DFT results

Q: What does r²SCAN give for Ni3Ta7O19 (P63/m)?
A: The cell volume V is 675.7 Å³ and the number of atoms in the cell is 58.

Task: estimate the r²SCAN result for Al3MnNbSc (No. 186).
Answer: volume of the unit cell 199.2 Å³ and number of atoms in the cell 12

Task: estimate the GGA-PBEsol result for Ga5Al2As4Sb3 (R3m).
Answer: cell volume (hexagonal axes, 42 atoms) 1062 Å³ and volume per atom 25.27 Å³

Task: estimate the r²SCAN result for aluminum fluoride oxide (No. 70).
Answer: volume of the unit cell 419.5 Å³ and number of formula units Z 16

Task: estimate the GGA-PBEsol result for W5Ta6Ti (No. 71).
Answer: cell volume 398.1 Å³ and number of formula units Z 2

Q: What does MACE-MPA-0 (machine-learned potential) give for Co2LiSi (No. 225)?
A: The volume of the unit cell is 164.5 Å³, the number of formula units Z is 4 and the volume per atom is 10.28 Å³.

Q: What does r²SCAN give for TlRb4F5 (No. 79)?
A: The unit cell volume is 444.7 Å³ and the number of atoms in the cell is 20.

Q: What does MS1 give for Ag2SrSe2 (No. 164)?
A: The conventional cell volume (5 atoms) is 124.7 Å³ and the volume per atom is 24.93 Å³.

Task: estimate the revPBE+D3 result for trigonal Te (P3121).
Answer: conventional cell volume 99.07 Å³ and number of atoms in the cell 3

Q: What does r2SCAN+rVV10 give for Cd4RbAs3 (No. 166)?
A: The cell volume (hexagonal axes) is 641.5 Å³, the number of atoms in the cell is 24 and the volume per atom is 26.73 Å³.

Q: What does r²SCAN give for SnAl2BeAs4 (No. 82)?
A: The conventional cell volume (16 atoms) is 361.8 Å³.

Task: estimate the rMS-RPBEl result for AlInSe3 (No. 9).
Answer: volume of the unit cell (20 atoms) 588.2 Å³

Task: estimate the B3LYP result for Rb2PtSe2 (Immm).
Answer: volume of the unit cell (Z = 2) 313.8 Å³

Task: estimate the r²SCAN result for InY3O (No. 221).
Answer: unit cell volume 108.6 Å³ and number of atoms in the cell 5

Task: estimate the PET-OMat-S (machine-learned potential) result for Fe2MoGe (No. 40).
Answer: unit-cell volume 210.5 Å³ and number of atoms in the cell 16

Q: What does TM give for TeS (P63/mmc)?
A: The volume of the conventional unit cell is 87.21 Å³, the number of formula units Z is 2 and the volume per atom is 21.80 Å³.

Q: What does r²SCAN give for Be4Si3BC3N (No. 156)?
A: The unit cell volume is 104.3 Å³ and the number of atoms in the cell is 12.

Q: What does r²SCAN give for ScVCrH7 (Cmcm)?
A: The cell volume V (40 atoms) is 268.0 Å³.

Q: What does SevenNet-l3i5 (machine-learned potential) give for Bi3AgO6 (No. 10)?
A: The volume of the unit cell is 157.5 Å³, the number of formula units Z is 1 and the volume per atom is 15.75 Å³.

Q: What does r²SCAN give for PdKCl3 (No. 63)?
A: The unit cell volume is 468.4 Å³ and the number of atoms in the cell is 20.

Task: estimate the MACE-MPA-0 (machine-learned potential) result for cubic zinc thioindate.
Answer: cell volume (Z = 8) 1232 Å³ and volume per atom 22.01 Å³

Task: estimate the r²SCAN result for Hf5TiPdSb (Pmm2).
Answer: cell volume (Z = 1) 159.9 Å³ and volume per atom 19.99 Å³

Q: What does r²SCAN give for Zn5Te4Se (No. 5)?
A: The volume of the conventional unit cell (40 atoms) is 1093 Å³.

Q: What does PBE+D3(BJ) give for Ta2Se4S (No. 8)?
A: The volume of the unit cell is 306.1 Å³, the number of formula units Z is 2 and the volume per atom is 21.87 Å³.

Q: What does HSE give for OsAsP (No. 10)?
A: The unit cell volume is 93.97 Å³, the number of atoms in the cell is 6 and the volume per atom is 15.66 Å³.

Q: What does HSE give for Cs3H2F (No. 63)?
A: The unit cell volume is 736.1 Å³ and the number of formula units Z is 4.

Task: estimate the GGA-PBEsol result for TaCrSr2O6 (No. 124) (remark: not the ground state).
Answer: unit cell volume 243.1 Å³, number of formula units Z 2 and volume per atom 12.16 Å³

Q: What does GGA-PBEsol give for ZnAl2GeN4 (Pm)?
A: The unit-cell volume (Z = 1) is 87.41 Å³ and the volume per atom is 10.93 Å³.

Q: What does r2SCAN+rVV10 give for zirconium(II) bromide (No. 31)?
A: The unit cell volume (12 atoms) is 310.9 Å³.

Q: What does HSE give for In2GaAlP3Bi (Cm)?
A: The conventional cell volume is 408.8 Å³ and the number of atoms in the cell is 16.

Q: What does GGA-PBEsol give for AlSc3N4 (No. 65)?
A: The conventional cell volume (16 atoms) is 168.5 Å³.

Q: What does GGA-PBEsol give for LiNi5 (No. 123)?
A: The unit cell volume is 64.38 Å³ and the number of atoms in the cell is 6.